compound & space group & theory & optical absorption per unit volume of a small spherical particle in water between 400 and 700 nm [μm²/μm³] & optical absorption per unit volume of a small spherical particle in water between 700 and 1350 nm [μm²/μm³] \\
\hline
cubic La$_{2}$CuZn & Fm-3m & r²SCAN & 21 & 6.3 \\
rhombohedral Sc$_{3}$C$_{2}$ & R-3m & r2SCAN+rVV10 & 14 & 4.5 \\
Hf6NiSn2 & P-62m & r²SCAN & 16 & 5.1 \\
tetragonal ZrTi$_{4}$Cu & P4/mmm & r²SCAN & 16 & 3.8 \\